Simulation summary

ScAlH6 in R-3, no. 148 was studied in r2SCAN, where its cell volume V (hexagonal axes, Z = 3) equals 230.9 Å³.
Within GFN1-xTB (tight binding), SnSiGe2 in Cm, no. 8 is found to have a unit cell volume of 605.0 Å³ and a number of atoms in the cell of 24.
SBr3Cl in Pmn21, no. 31 was studied in r2SCAN+rVV10, where its volume of the unit cell (10 atoms) equals 317.1 Å³ and its volume per atom equals 31.71 Å³.
Within PBEsol0, Mg4ZnO5 in I4/m is found to have a volume of the conventional unit cell of 183.5 Å³ and a number of atoms in the cell of 20.
Ti3Te4 in R-3m, no. 166 was studied in r2SCAN+rVV10, where its unit cell volume (hexagonal axes) equals 542.0 Å³, its number of formula units Z equals 3 and its volume per atom equals 25.81 Å³.
Pb2CdSeTe2 in Imm2, no. 44 was studied in LDA, where its cell volume V equals 342.3 Å³ and its number of formula units Z equals 2.
Rb2Mn2HCl5 in P4/mmm, no. 123 was studied in r2SCAN+U, where its volume of the unit cell (10 atoms) equals 238.2 Å³.
Mo2SiO6 in P21, no. 4 was studied in r2SCAN, where its cell volume equals 854.6 Å³ and its number of atoms in the cell equals 72.
ScAl3O6 in Pna21, no. 33 was studied in r2SCAN, where its unit cell volume equals 392.8 Å³, its number of formula units Z equals 4 and its volume per atom equals 9.820 Å³.
CoPtAl6 in P-6m2 was studied in LDA, where its unit cell volume equals 115.1 Å³ and its number of formula units Z equals 1.
YScTa2O8 in P2, no. 3 was studied in HSE06, where its unit cell volume equals 146.5 Å³ and its number of formula units Z equals 1.
GaAlP2 in Cm, no. 8 was studied in PBEsol, where its volume of the conventional unit cell (24 atoms) equals 487.1 Å³.
Mn4FeGe in Cmmm, no. 65 was studied in r2SCAN, where its cell volume (Z = 2) equals 160.1 Å³.
Within PET-OMat-S (machine-learned potential), Ca4Au in Pm-3m is found to have a volume of the unit cell (5 atoms) of 194.8 Å³.
Within optB88-vdW, Pb2STe in R-3m, no. 166 is found to have a unit cell volume (hexagonal axes) of 385.9 Å³ and a number of formula units Z of 3.
Within PBE, In2Al3Sb5 in R3m, no. 160 is found to have a cell volume (hexagonal axes, 30 atoms) of 988.2 Å³ and a volume per atom of 32.94 Å³.
Within r2SCAN, Ca2TiO4 in I4/mmm, no. 139 is found to have a volume of the unit cell of 173.2 Å³ and a number of atoms in the cell of 14.
Within PBEsol, HfTaPt10 in C2/m, no. 12 is found to have a volume of the conventional unit cell of 370.8 Å³, a number of atoms in the cell of 24 and a volume per atom of 15.45 Å³.
K2Sn(SH)6 in R-3, no. 148 was studied in r2SCAN+rVV10, where its unit cell volume (hexagonal axes, Z = 3) equals 852.8 Å³.
Within MACE-MPA-0 (machine-learned potential), TaSi2C3 in P3m1, no. 156 is found to have a conventional cell volume of 142.2 Å³, a number of formula units Z of 2 and a volume per atom of 11.85 Å³.
Within LDA, PbCdSn2Se4 in C2/m, no. 12 is found to have a cell volume V of 402.8 Å³ and a number of atoms in the cell of 16.
ScMnSi in Pnma was studied in r2SCAN, where its unit cell volume equals 198.6 Å³, its number of formula units Z equals 4 and its volume per atom equals 16.55 Å³.
Within r2SCAN+D3(BJ)-ATM, Y2C electride is found to have a conventional cell volume (hexagonal axes, 9 atoms) of 206.1 Å³.
SrAg2GaGe in I4mm, no. 107 was studied in r2SCAN, where its unit cell volume equals 215.8 Å³ and its number of formula units Z equals 2.
LiYPtSi in F-43m, no. 216 was studied in r2SCAN, where its unit cell volume equals 266.6 Å³ and its number of atoms in the cell equals 16.
Within r2SCAN, NaBe4N3 in Cmcm, no. 63 is found to have a conventional cell volume (Z = 4) of 252.5 Å³.
Hg3CdTe2S2 in C2, no. 5 was studied in r2SCAN+rVV10, where its unit cell volume equals 475.8 Å³ and its number of formula units Z equals 2.
Within PBE+D3(BJ), Ti2VSnSe8 in P-3m1, no. 164 is found to have a unit cell volume (12 atoms) of 258.1 Å³.
Within HSE06, YZrCu2In2 in P-6m2, no. 187 is found to have a cell volume (Z = 1) of 123.4 Å³.
Within Stillinger-Weber (force field), CdZn4S4Te in C2, no. 5 is found to have a volume of the unit cell of 448.6 Å³ and a number of formula units Z of 2.
Within rVV10, CoFCl in P21/m, no. 11 is found to have a unit cell volume (6 atoms) of 103.0 Å³.
RbVP2O7 in P21/c, no. 14 was studied in r2SCAN+U, where its unit cell volume equals 603.2 Å³ and its number of formula units Z equals 4.